DFT results

With rev-vdW-DF2, we obtain for Tl2SnAs2Se6 (No. 147) a unit-cell volume of 316.9 Å³, a number of atoms in the cell of 11 and a volume per atom of 28.81 Å³. With MACE-MPA-0 (machine-learned potential), we obtain for Pb2STe (No. 160) a unit-cell volume (hexagonal axes) of 397.3 Å³ and a number of formula units Z of 3. With GGA-PBEsol, we obtain for NaGeI3 (No. 221) a unit-cell volume (5 atoms) of 190.6 Å³. Calculations on In2GeSiO7 (No. 8) with r2SCAN meta-GGA yield a unit-cell volume of 274.0 Å³ and a number of atoms in the cell of 22. Calculations on Sn6Ge2TeSe7 (No. 139) with PET-OMAD-S (machine-learned potential) yield a unit-cell volume of 822.5 Å³ and a number of formula units Z of 2. Calculations on Zr6BAs2 (P-62m) with r2SCAN meta-GGA yield a unit-cell volume of 169.0 Å³ and a number of atoms in the cell of 9. With r2SCAN meta-GGA, we obtain for VGa2F4 (No. 139) a unit-cell volume (Z = 2) of 242.4 Å³. Calculations on IrAl6Si2 (No. 189) with rVV10 yield a unit-cell volume of 147.5 Å³ and a number of atoms in the cell of 9. Calculations on BaCoO2 (No. 152) with r2SCAN meta-GGA yield a unit-cell volume (Z = 3) of 200.2 Å³. Calculations on BeCdSn2P4 (No. 82) with DFT-LDA yield a unit-cell volume of 344.5 Å³ and a number of atoms in the cell of 16. With PBE+D3(BJ), we obtain for Sn4S2TeSe5 (No. 6) a unit-cell volume of 306.6 Å³ and a number of formula units Z of 1. With HSE06 hybrid DFT, we obtain for Sr(OH)2 (strontium dihydroxide) (No. 62) a unit-cell volume of 237.6 Å³ and a number of formula units Z of 4.